Simulation summary

Q: What does PET-OMat-S (machine-learned potential) give for CuRuTi2 (space group P4mm) (remark: without LO-TO splitting)?
A: The top optical phonon is 294 cm⁻¹.

Task: estimate the DFT (r2SCAN) result for Fe4GeN5 (space group P1).
Answer: largest atomic moment 3.32 μB, magnetisation 0.41 T and size of the spin polarisation at Fermi level 98 %

Q: What does r2SCAN+D4 give for Sb2Te3 (space group Pmm2)?
A: The density is 6.70 g/cm³, the energy above competing phases is 156 meV/atom and the states at Fermi level is 0.43 per eV per atom.
Measurements on Sb2Te3 (tetradymite, R-3m) find a density of 6.44 g/cm³.

Task: estimate the DFT (PBEsol) result for Al2Ti (space group Fm-3m).
Answer: lowest optical phonon at the zone centre (negative if imaginary) 239.1 cm⁻¹